Simulation summary

Compound  Space group  Method  Average volume per atom [Å³ per atom]
CdHgTe₄Zn₂  I-4, #82  r2SCAN+rVV10  31.2